Computed values

1. cubic Ba2SnTe4 (space group Fd-3m): r2SCAN meta-GGA net magnetic moment 0.00 μB per formula unit
2. Ga2Si2O7 (space group P-1): HSE06 hybrid DFT net magnetic moment 0.00 μB per formula unit
3. tetragonal Cr3FeAl4 (space group P4/mmm): MS-B86bl (remark: not the ground state) net magnetic moment 10.20 μB per formula unit
4. G-phase Sc6Co16Si7: r2SCAN meta-GGA net magnetic moment 0.00 μB per formula unit
5. orthorhombic WNiSi (space group Imma): r2SCAN meta-GGA net magnetic moment 0.00 μB per formula unit
6. monoclinic Cu2GeTeS2 (space group Cc): r2SCANh net magnetic moment 0.00 μB per formula unit
7. Ba2VS4 (space group Pnma): r2SCAN meta-GGA (remark: the magnetic order is undecided) net magnetic moment 1.00 μB per formula unit
8. orthorhombic LaTaCuSi (space group Cmmm): r2SCAN meta-GGA net magnetic moment 0.00 μB per formula unit
9. orthorhombic InAlO2 (space group Ima2): r2SCAN+rVV10 net magnetic moment 0.00 μB per formula unit
10. orthorhombic Mn2Pd3In (space group Cmmm): r2SCAN meta-GGA net magnetic moment 0.00 μB per formula unit
11. triclinic Mg2Mn3Si5P10 (space group P1): r2SCAN meta-GGA (remark: the magnetic order is undecided) net magnetic moment 5.0 μB per formula unit
12. monoclinic Ti5Sb (space group C2/m): r2SCAN meta-GGA (remark: the magnetic order is undecided) net magnetic moment 3.69 μB per formula unit
13. CdMn2ZnS4 (space group Pm): DFT (PBEsol) (remark: not the ground state) net magnetic moment 10.0 μB per formula unit
14. cubic Fe5Co8Ga3 (space group Pm-3m): r2SCAN meta-GGA net magnetic moment 25.00 μB per formula unit
15. cubic Sc4Ni3Ga (space group Im-3m): r2SCAN meta-GGA net magnetic moment 0.00 μB per formula unit
16. trigonal W28Mo3N48 (space group P31m): r2SCAN meta-GGA (remark: the magnetic order is undecided) net magnetic moment 1.35 μB per formula unit
17. monoclinic Sc6SbSe5 (space group C2/m): r2SCAN meta-GGA net magnetic moment 0.00 μB per formula unit
18. triclinic Ba16SrV7I48 (space group P-1): r2SCAN+U+rVV10 (remark: the magnetic order is undecided) net magnetic moment 21.00 μB per formula unit
19. trigonal CaSiTeO6 (space group P312): r2SCAN meta-GGA net magnetic moment 0.00 μB per formula unit
20. trigonal Tb2O2S (space group P-3m1): r2SCAN meta-GGA (remark: other calculations of this phase find no net moment) net magnetic moment 12.0 μB per formula unit
21. GaHfN2 (space group P3m1): r2SCAN+rVV10 net magnetic moment 0.00 μB per formula unit
22. tetragonal ScTiCo2 (space group P4/mmm): DFT (PBEsol) net magnetic moment 0.69 μB per formula unit
23. monoclinic Rb2BaSiO4 (space group C2/m): DFT-LDA net magnetic moment 0.00 μB per formula unit
24. monoclinic CsK2As7 (space group P2_1): r2SCAN meta-GGA net magnetic moment 0.00 μB per formula unit
25. ilmenite CoTiO3: HSE06 hybrid DFT (remark: in its own antiferromagnetic order) net magnetic moment 0.00 μB per formula unit
26. TiF3 (space group Pm-3m): LDA+U net magnetic moment 0.99 μB per formula unit
27. cubic CuAgZn4 (space group F-43m): r2SCAN meta-GGA net magnetic moment 0.00 μB per formula unit
28. orthorhombic Sc3Ga5 (space group Pnma): r2SCAN+rVV10 net magnetic moment 0.00 μB per formula unit
29. Th2Fe2In (space group Cmmm): r2SCAN meta-GGA net magnetic moment 0.00 μB per formula unit
30. tetragonal Cs2ZnSiTe4 (space group I-42m): r2SCAN+rVV10 net magnetic moment 0.00 μB per formula unit
31. rhombohedral MgZrS3 (space group R-3): r2SCAN+rVV10 net magnetic moment 0.00 μB per formula unit
32. chalcopyrite AgAlS2 (space group I-42d): r2SCAN+rVV10 net magnetic moment 0.00 μB per formula unit